First-principles data

Within r2SCAN+rVV10, K2NpS3 in C2/m is found to have an electrons per atom (filled shells, K 3p) of 6.0, a band centre from the valence band top (filled shells, K 3p) of -13.05 eV, an electrons per atom (filled shells, Np 6d) of 2.3, an electrons per atom (filled shells, Np 5f) of 3.9, a band centre from the valence band top (filled shells, Np 5f) of -0.69 eV and an electrons per atom (filled shells, S 3p) of 4.8. Within DFT-r2SCAN, Ag2CuGaS4 in I-4 is found to have an electrons per atom (filled shells, Ga 4p) of 1.7, an electrons per atom (filled shells, S 3p) of 4.7 and a band centre from the Fermi level (filled shells, S 3p) of -3.13 eV. PbCrF4 in I4/mcm was studied in r2SCAN+U, where its electrons per atom (filled shells, Pb 6s) equals 1.9, its band centre from the valence band top (filled shells, Pb 6s) equals -6.37 eV, its electrons per atom (filled shells, Pb 6p) equals 0.6, its band centre from the valence band top (filled shells, Pb 6p) equals -5.80 eV, its electrons per atom (filled shells, Cr 3d) equals 4.3 and its band centre from the valence band top (filled shells, Cr 3d) equals -1.04 eV. Within DFT-r2SCAN, Ba3LaSn2O9 in P-3m1 is found to have an electrons per atom (filled shells, Ba 5p) of 5.9, a band centre from the Fermi level (filled shells, Ba 5p) of -10.88 eV, an electrons per atom (filled shells, La 5d) of 1.4, a band centre from the Fermi level (filled shells, La 5d) of -2.14 eV, an electrons per atom (filled shells, La 4f) of 0.3 and a band centre from the Fermi level (filled shells, La 4f) of -1.07 eV. NaPaPuS4 in Imma was studied in r2SCAN+rVV10, where its electrons per atom (filled shells, Pa 6d) equals 2.3, its electrons per atom (filled shells, Pa 5f) equals 1.8, its band centre from the valence band top (filled shells, Pa 5f) equals -1.36 eV, its electrons per atom (filled shells, Pu 6d) equals 1.9, its electrons per atom (filled shells, Pu 5f) equals 5.3 and its band centre from the valence band top (filled shells, Pu 5f) equals -1.29 eV. Within DFT-r2SCAN, CeRuH4 in Cmcm is found to have an electrons per atom (filled shells, H 1s) of 1.1 and a band centre from the Fermi level (filled shells, H 1s) of -5.97 eV. MgInSn in I4mm was studied in DFT-r2SCAN, where its electrons per atom (filled shells, In 5s) equals 1.5, its band centre from the Fermi level (filled shells, In 5s) equals -4.84 eV, its electrons per atom (filled shells, In 5p) equals 2.1, its band centre from the Fermi level (filled shells, In 5p) equals -3.43 eV, its electrons per atom (filled shells, Sn 5s) equals 1.7 and its band centre from the Fermi level (filled shells, Sn 5s) equals -6.75 eV. La6SnSb in P4/mmm was studied in DFT-r2SCAN, where its electrons per atom (filled shells, La 5d) equals 2.3, its band centre from the Fermi level (filled shells, La 5d) equals -1.24 eV, its electrons per atom (filled shells, La 4f) equals 0.1, its band centre from the Fermi level (filled shells, La 4f) equals -0.89 eV, its electrons per atom (filled shells, Sn 5s) equals 1.3 and its band centre from the Fermi level (filled shells, Sn 5s) equals -7.08 eV. Pd5AuGe in P4/mmm was studied in DFT-r2SCAN, where its electrons per atom (filled shells, Pd 4d) equals 9.4, its band centre from the Fermi level (filled shells, Pd 4d) equals -2.58 eV, its electrons per atom (filled shells, Au 5d) equals 9.7, its band centre from the Fermi level (filled shells, Au 5d) equals -4.06 eV, its electrons per atom (filled shells, Ge 4s) equals 1.4 and its band centre from the Fermi level (filled shells, Ge 4s) equals -9.57 eV. Within DFT-r2SCAN, VP4 in C2/c is found to have an electrons per atom (filled shells, V 3d) of 4.1, a band centre from the Fermi level (filled shells, V 3d) of -2.05 eV, an electrons per atom (filled shells, P 3p) of 3.5 and a band centre from the Fermi level (filled shells, P 3p) of -4.97 eV. Within DFT-r2SCAN, LuCo6Ge6 in P6/mmm is found to have an electrons per atom (filled shells, Ge 4s) of 1.4, a band centre from the Fermi level (filled shells, Ge 4s) of -9.39 eV, an electrons per atom (filled shells, Ge 4p) of 2.9 and a band centre from the Fermi level (filled shells, Ge 4p) of -4.27 eV. NiZrBr6 in P-31m was studied in r2SCAN+U+rVV10, where its electrons per atom (filled shells, Ni 3d) equals 8.3, its band centre from the valence band top (filled shells, Ni 3d) equals -3.54 eV, its electrons per atom (filled shells, Zr 4d) equals 2.5, its electrons per atom (filled shells, Br 4p) equals 5.3 and its band centre from the valence band top (filled shells, Br 4p) equals -1.76 eV. Within DFT-r2SCAN, CaLaPd4In2 in P-6m2 is found to have an electrons per atom (filled shells, La 5d) of 2.0, a band centre from the Fermi level (filled shells, La 5d) of -2.46 eV, an electrons per atom (filled shells, La 4f) of 0.2, a band centre from the Fermi level (filled shells, La 4f) of -2.38 eV, an electrons per atom (filled shells, Pd 4d) of 9.4 and a band centre from the Fermi level (filled shells, Pd 4d) of -3.02 eV. Within DFT-r2SCAN, La4RuGe3 in Pmm2 is found to have an electrons per atom (filled shells, Ge 4s) of 1.4, a band centre from the Fermi level (filled shells, Ge 4s) of -8.29 eV, an electrons per atom (filled shells, Ge 4p) of 2.8 and a band centre from the Fermi level (filled shells, Ge 4p) of -2.30 eV. InGa2Sn2 in P4/mbm was studied in DFT-r2SCAN, where its electrons per atom (filled shells, In 5s) equals 1.4, its band centre from the Fermi level (filled shells, In 5s) equals -4.41 eV, its electrons per atom (filled shells, In 5p) equals 1.6, its band centre from the Fermi level (filled shells, In 5p) equals -3.28 eV, its electrons per atom (filled shells, Ga 4s) equals 1.4 and its band centre from the Fermi level (filled shells, Ga 4s) equals -5.16 eV. SrGdCoO4 in I4mm was studied in r2SCAN+U, where its electrons per atom (filled shells, O 2p) equals 5.1 and its band centre from the valence band top (filled shells, O 2p) equals -2.22 eV. Within DFT-r2SCAN, V2CrRh9 in P4/mmm is found to have an electrons per atom (filled shells, V 3d) of 3.7, a band centre from the Fermi level (filled shells, V 3d) of -2.37 eV, an electrons per atom (filled shells, Cr 3d) of 4.9, a band centre from the Fermi level (filled shells, Cr 3d) of -2.17 eV, an electrons per atom (filled shells, Rh 4d) of 8.2 and a band centre from the Fermi level (filled shells, Rh 4d) of -3.13 eV. SrCa2Br6 in C2/m was studied in r2SCAN+rVV10, where its electrons per atom (filled shells, Br 4p) equals 5.7 and its band centre from the valence band top (filled shells, Br 4p) equals -1.28 eV. Sr4Y3F17 in P1 was studied in DFT-r2SCAN, where its electrons per atom (filled shells, Y 4d) equals 0.9, its band centre from the valence band top (filled shells, Y 4d) equals -2.97 eV, its electrons per atom (filled shells, F 2p) equals 5.7 and its band centre from the valence band top (filled shells, F 2p) equals -2.00 eV. LaIrC2 in Cc was studied in DFT-r2SCAN, where its electrons per atom (filled shells, La 5d) equals 1.8, its band centre from the Fermi level (filled shells, La 5d) equals -3.79 eV, its electrons per atom (filled shells, La 4f) equals 0.2, its band centre from the Fermi level (filled shells, La 4f) equals -2.38 eV, its electrons per atom (filled shells, Ir 5d) equals 7.7 and its band centre from the Fermi level (filled shells, Ir 5d) equals -3.31 eV. Bi2OS2 in P4/nmm was studied in r2SCAN+rVV10, where its electrons per atom (filled shells, Bi 6s) equals 1.9, its band centre from the valence band top (filled shells, Bi 6s) equals -9.61 eV, its electrons per atom (filled shells, Bi 6p) equals 1.7, its band centre from the valence band top (filled shells, Bi 6p) equals -3.72 eV, its electrons per atom (filled shells, O 2p) equals 4.9 and its band centre from the valence band top (filled shells, O 2p) equals -3.35 eV. Within DFT-r2SCAN, TlPt(SO4)2 in C2/m is found to have an electrons per atom (filled shells, S 3p) of 1.2, a band centre from the valence band top (filled shells, S 3p) of -7.14 eV, an electrons per atom (filled shells, O 2p) of 4.8 and a band centre from the valence band top (filled shells, O 2p) of -4.07 eV. K2Sc2NpSe6 in C2/m was studied in r2SCAN+rVV10, where its electrons per atom (filled shells, Se 4p) equals 4.7 and its band centre from the valence band top (filled shells, Se 4p) equals -1.69 eV. Within DFT-r2SCAN, Zr6ZnGa5 in Immm is found to have an electrons per atom (filled shells, Zr 4d) of 3.2, a band centre from the Fermi level (filled shells, Zr 4d) of -1.82 eV, an electrons per atom (filled shells, Zn 3d) of 9.9, a band centre from the Fermi level (filled shells, Zn 3d) of -7.31 eV, an electrons per atom (filled shells, Ga 4s) of 1.1 and a band centre from the Fermi level (filled shells, Ga 4s) of -6.75 eV.